Simulation summary

We ran r²SCAN on Pb3Th5 [P63/mcm] and found that its maximum ρλ over the transport axes is 39.4 ×10⁻¹⁶ Ω m².

When Y5Cu [P4/mmm] is calculated with r²SCAN, the maximum ρλ over the transport axes is 78.8 ×10⁻¹⁶ Ω m².

We ran r²SCAN on Bi3Pd8Te [Cm] and found that its maximum ρλ over the transport axes is 30.1 ×10⁻¹⁶ Ω m².

We ran r²SCAN on Al2GaMg8 [Immm] and found that its maximum ρλ over the transport axes is 15.6 ×10⁻¹⁶ Ω m².

We ran r²SCAN on AlCrV [P3m1] and found that its maximum ρλ over the transport axes is 27.6 ×10⁻¹⁶ Ω m².

We ran r²SCAN on LaFeAl [C2/m] and found that its maximum ρλ over the transport axes is 63.5 ×10⁻¹⁶ Ω m².

When AuPt2Mn [I4/mmm] is calculated with r²SCAN, the maximum ρλ over the transport axes is 16.0 ×10⁻¹⁶ Ω m².

When InIr2B2 [Fddd] is calculated with r²SCAN, the maximum ρλ over the transport axes is 33.2 ×10⁻¹⁶ Ω m².

When Bi2InY [P4/mmm] is calculated with r²SCAN+rVV10, the maximum ρλ over the transport axes is 10.9 ×10⁻¹⁶ Ω m².

When IrCo2Hf3 [P4/mmm] is calculated with r²SCAN, the maximum ρλ over the transport axes is 24.3 ×10⁻¹⁶ Ω m² and the degree of transport spin polarisation is 33 %.

When Ag7S2F2 [C2/m] is calculated with r²SCAN, the maximum ρλ over the transport axes is 263 ×10⁻¹⁶ Ω m².

When Mg2NbRh5B2 [P4/mbm] is calculated with r²SCAN, the maximum ρλ over the transport axes is 29.1 ×10⁻¹⁶ Ω m².

We ran r²SCAN on V5Mo4Ni [P4/mmm] and found that its maximum ρλ over the transport axes is 15.4 ×10⁻¹⁶ Ω m² and its degree of transport spin polarisation is -4 %.

When Ba2Au3ZnSn4 [P-4m2] is calculated with r²SCAN, the maximum ρλ over the transport axes is 40.2 ×10⁻¹⁶ Ω m².

When Pd7SnP2 [I4/mmm] is calculated with r²SCAN, the maximum ρλ over the transport axes is 29.3 ×10⁻¹⁶ Ω m².

When Pd2MgYAs2 [P63/mmc] is calculated with r²SCAN, the maximum ρλ over the transport axes is 33.8 ×10⁻¹⁶ Ω m².